First-principles data

- NaYbS₂ (R-3m): r²SCANh (remark: in its own antiferromagnetic order) total spin moment per formula unit 0.00 μB
- UZn₂Ge₂ (I4/mmm): DFT (PBEsol) (remark: another spin order may be lower) magnetic moment 2.29 μB per formula unit
- NiAu (R-3m): r²SCAN+rVV10 (remark: another spin order may be lower) magnetic moment per formula unit 0.77 μB
- Ca2MgAg3 (P63/mmc): DFT (r2SCAN) magnetic moment per formula unit 0.00 μB
- Ba₃Te₄I₂ (C2/c): r²SCAN+rVV10 total magnetic moment 0.00 μB/formula unit
- Zn2Zr3O8 (P63mc): r²SCANh total magnetic moment 0.00 μB per formula unit
- FeMoPSb (Pm): DFT (r2SCAN) (remark: another spin order may be lower) magnetic moment 1.76 μB per formula unit
- LaPdSn₂ (Cmcm): DFT (r2SCAN) total magnetic moment 0.00 μB per formula unit
- La₁₁Ni₄Zn₉ (Cmmm): r²SCAN+rVV10 (remark: the magnetic order is undecided) magnetic moment 0.49 μB per formula unit
- holmium orthoferrite perovskite: HSEsol (remark: in its own antiferromagnetic order; 4f moments left out) total magnetic moment 0.00 μB/formula unit
- LiAuCl₂ (R-3m): r²SCANh total spin moment 0.00 μB/formula unit
- Co₅Cu₂Al₇ (Cmmm): BEEF-vdW (remark: another spin order may be lower) magnetic moment 1.20 μB/formula unit
- CoNi₂Ge₃ (P6₃/mmc): DFT (r2SCAN) total spin moment 0.00 μB per formula unit
- Ag2CrFeO4 (C2): DFT (r2SCAN) (remark: another spin order may be lower) magnetic moment 0.66 μB per formula unit
- molybdenum monoarsenide (I4₁md): r²SCAN+rVV10 total magnetic moment per formula unit 0.00 μB
- Zr6ZnIn5 (Cmmm): DFT (r2SCAN) net moment 0.00 μB/formula unit
- NaTl₂CrCl₆ (P-3m1): r²SCAN+SOC (remark: other calculations of this phase find no net moment) net magnetic moment 3.00 μB per formula unit
- Cd₄TeS₃ (R3m): r²SCAN+rVV10 total magnetic moment 0.00 μB per formula unit
- In₂AlP₃ (Cc): r²SCAN+rVV10 net moment 0.00 μB/formula unit
- ZrC₂N₄ (P2₁/c): r²SCAN+rVV10 total spin moment 0.00 μB/formula unit
- NbCoNi₄ (F-43m): MS-B86bl magnetic moment per formula unit 2.11 μB
- Ce2Mn2Cu6Al9 (R-3m): DFT (r2SCAN) total magnetization per formula unit 0.00 Bohr magnetons
- CaSc₇V₇O₂₈(SO₄) (I222): hybrid DFT (HSE06) total spin moment 0.00 μB/formula unit
- Sr2Ga2O5 (Pbca): DFT (r2SCAN) net moment 0.00 μB/formula unit